| formula | symmetry | functional | result |
|---|---|---|---|
| C$_{13}$H$_{13}$Cl$_3$CuN$_4$O$_2$ | #2 | r2SCAN+rVV10 | unit cell volume 752.4 Å³; number of formula units Z 2 |
| Y$_4$RhInGe$_4$ | #12 | r²SCAN | unit-cell volume (40 atoms) 859.2 Å³; volume per atom 21.48 Å³ |
| ZnGa$_2$SiAs$_4$ | #121 | HSE | volume of the unit cell 356.9 Å³; number of atoms in the cell 16 |
| FrCsPtH2 | I4mm | PET-MAD-S 1.6+D3(BJ) (machine-learned potential) | unit cell volume (Z = 2) 265.7 Å³ |
| In$_5$PAs$_2$Sb$_2$ | #8 | MACE-MPA-0 (machine-learned potential) | cell volume V 627.7 Å³; number of formula units Z 2 |
| titanium nitride | #189 | r²SCAN | unit-cell volume (6 atoms) 63.09 Å³; volume per atom 10.51 Å³ |
| O3-type sodium chromium disulfide | - | MACE-MPA-0 (machine-learned potential) | unit-cell volume (hexagonal axes, 12 atoms) 218.9 Å³; volume per atom 18.24 Å³ |
| Sr2Pd4Zn5 | Fmmm | r²SCAN | unit cell volume (44 atoms) 858.0 Å³ |
| dizirconium silicide | #140 | optB86b-vdW | cell volume V (Z = 4) 230.2 Å³ |
| BaSc$_2$TiO$_6$ | #155 | GGA-PBE | unit cell volume (hexagonal axes, Z = 3) 406.2 Å³ |
| BeZn$_3$S$_4$ | #215 | PET-MAD-S 1.6 (machine-learned potential) | volume of the unit cell 145.4 Å³; number of formula units Z 1 |
| Ag$_2$HfCl$_6$ | #162 | GGA-PBEsol | cell volume V (9 atoms) 209.3 Å³ |
| As$_2$O$_2$Te | #139 | r²SCAN | cell volume V (10 atoms) 158.6 Å³; volume per atom 15.86 Å³ |
| Ca$_2$ScTaO$_6$ | #123 | SevenNet-0+D3(BJ) (machine-learned potential) | unit cell volume (10 atoms) 129.5 Å³; volume per atom 12.95 Å³ |
| YFe4N4 | I4/m | r²SCAN | cell volume 194.9 Å³; number of atoms in the cell 18 |
| NiPt6Si | P4/mmm | GGA-PBEsol | cell volume V 113.3 Å³; number of atoms in the cell 8 |